Calculated properties

amorphous Y2O3, interstitial H, mean over sites, Fermi level at the valence band's top, against H2 molecules by HSE06 (remark: this method failed its lab check; a learned potential made the glass) => ΔE_f (charge state +1) -3.22 eV, ΔE_f (charge state 0) 1.50 eV, ΔE_f (charge state -1) 3.73 eV
melt-quenched amorphous La–O (40 at.% La and 60 at.% O), oxygen vacancy (V_O), mean over sites, Fermi level at the valence band's top, against O2 molecules by HSE06 (remark: this method failed its lab check; a learned potential made the glass) => ΔE_f (charge state +2) -1.82 eV, ΔE_f (charge state +1) 1.77 eV, ΔE_f (charge state 0) 5.84 eV, ΔE_f (charge state -1) 9.99 eV, ΔE_f (charge state -2) 14.50 eV
Ga2O3, neutral O vacancy (on the site with bonds of Ga 1.83, Ga 1.94, Ga 1.94 Å), β-phase, charge 0 by HSE06 (remark: this method missed its lab check) => formation energy relative to ½ O2(g) 4.70 eV
melt-quenched amorphous In–O (40 at.% In and 60 at.% O), oxygen vacancy (V_O), mean over sites, Fermi level at the valence band's top, against O2 molecules by r2SCAN (remark: the same calculation in HSE06 failed its lab check; a learned potential made the glass) => ΔE_f (charge state 0) 3.65 eV
melt-quenched amorphous Al–Hf–O (25 at.% Al, 12.5 at.% Hf and 62.5 at.% O), magnesium dopant on an aluminum site (Mg_Al), mean over sites, Fermi level at the valence band's top, against hcp Mg and fcc Al by r2SCAN (remark: the same calculation in HSE06 failed its lab check; a learned potential made the glass) => ΔE_f (charge state 0) 3.30 eV, ΔE_f (charge state -1) 3.60 eV
amorphous Hf2Si2O5N2, interstitial C, mean over sites, Fermi level at the valence band's top, against graphite by r2SCAN (remark: the same calculation in HSE06 failed its lab check in oxides; a learned potential made the glass) => ΔE_f (charge state -3) 10.64 eV
amorphous Al2SiO5, F on O's site, mean over sites, Fermi level at the valence band's top, against F2 molecules and O2 molecules by HSE06 (remark: this method failed its lab check; a learned potential made the glass; HSE06 spreads holes too much in silica; the carrier often lies away from the defect) => ΔE_f (charge state 0) 2.44 eV
melt-quenched amorphous Ti–O (33.3 at.% Ti and 66.7 at.% O), chlorine dopant on an oxygen site (Cl_O), mean over sites, Fermi level at the valence band's top, against Cl2 molecules and O2 molecules by HSE06 (remark: this method failed its lab check; a learned potential made the glass) => ΔE_f (charge state +1) -0.78 eV, ΔE_f (charge state 0) 2.81 eV
rock-salt sodium bromide, Schottky vacancy pair by RPA+ on r2SCAN's orbitals => formation energy for well-separated, fully charged defects 2.09 eV
melt-quenched amorphous Hf–O (33.3 at.% Hf and 66.7 at.% O), oxygen vacancy (V_O), mean over sites, Fermi level at the valence band's top, against O2 molecules by r2SCAN (remark: the same calculation in HSE06 failed its lab check; a learned potential made the glass) => ΔE_f (charge state +2) -0.97 eV, ΔE_f (charge state +1) 2.67 eV, ΔE_f (charge state 0) 6.10 eV, ΔE_f (charge state -1) 10.21 eV, ΔE_f (charge state -2) 14.26 eV
amorphous Al2O3, interstitial Co, mean over sites, Fermi level at the valence band's top, against fcc Co by r2SCAN (remark: the same calculation in HSE06 failed its lab check; a learned potential made the glass) => ΔE_f (charge state +3) -1.23 eV, ΔE_f (charge state +2) -1.73 eV, ΔE_f (charge state +1) 0.17 eV, ΔE_f (charge state 0) 3.69 eV
fluorite-type barium fluoride, neutral fluorine vacancy (V_F), neutral, unpaired electrons: 1 by RPA+ on HSE06's orbitals (remark: not checked against measurements) => formation energy relative to ½ F2(g) 6.81 eV
amorphous InGaZnO4, Nb on Zn's site, mean over sites, Fermi level at the valence band's top, against bcc Nb and hcp Zn by r2SCAN (remark: the same calculation in HSE06 failed its lab check; a learned potential made the glass; only 1 of 6 sites gave a value) => ΔE_f (charge state +2) -4.08 eV
melt-quenched amorphous Ge–O (33.3 at.% Ge and 66.7 at.% O), gallium dopant on a germanium site (Ga_Ge), mean over sites, Fermi level at the valence band's top, against α-Ga and Ge by r2SCAN (remark: the same calculation in HSE06 failed its lab check; a learned potential made the glass) => ΔE_f (charge state 0) 1.90 eV, ΔE_f (charge state -1) 2.78 eV
amorphous ZnSnO3, Y on Sn's site, mean over sites, Fermi level at the valence band's top, against hcp Y and grey Sn by r2SCAN (remark: the same calculation in HSE06 failed its lab check; a learned potential made the glass) => ΔE_f (charge state 0) -3.22 eV, ΔE_f (charge state -1) -3.02 eV
amorphous LaAlO3, P on O's site, mean over sites, Fermi level at the valence band's top, against black P and O2 molecules by r2SCAN (remark: the same calculation in HSE06 failed its lab check; a learned potential made the glass) => ΔE_f (charge state +1) 3.64 eV, ΔE_f (charge state 0) 6.27 eV, ΔE_f (charge state -1) 8.10 eV
rock-salt lithium fluoride, Schottky vacancy pair by RPA+ on HSE06's orbitals => formation energy for well-separated, fully charged defects 2.32 eV
melt-quenched amorphous Si–O (33.3 at.% Si and 66.7 at.% O), germanium dopant on a silicon site (Ge_Si), mean over sites, Fermi level at the valence band's top, against Ge and Si by r2SCAN (remark: the same calculation in HSE06 failed its lab check; a learned potential made the glass; only 1 of 6 sites gave a value) => ΔE_f (charge state +1) 4.49 eV